revPBE run on SnSi3Ge4 (P-43m, #215) finished: cell volume = 198.3 Å³, number of formula units Z = 1
r2SCAN+rVV10 run on Cr3TeBr4Cl3 (P3m1, #156) finished: unit-cell volume = 279.9 Å³, number of atoms in the cell = 11
r²SCAN run on CaHf(BO3)2 (R-3, #148) finished: unit cell volume (hexagonal axes) = 336.3 Å³, number of atoms in the cell = 30, volume per atom = 11.21 Å³
r²SCAN run on LaPd2SbP (P4/nmm, #129) finished: unit cell volume (10 atoms) = 205.3 Å³
GGA-PBEsol run on ScTiSnN (P-6m2, #187) finished: unit-cell volume (Z = 2) = 121.6 Å³
GGA-PBEsol run on TiN (P-6m2, #187) finished: cell volume = 19.09 Å³, number of atoms in the cell = 2, volume per atom = 9.544 Å³
GGA-PBEsol run on LaAg2Cd2 (I4/mmm) finished: volume of the conventional unit cell = 232.4 Å³, number of formula units Z = 2, volume per atom = 23.24 Å³
r²SCAN run on Ca2Co3Ge5 (Ibam) finished: unit cell volume = 651.6 Å³, number of atoms in the cell = 40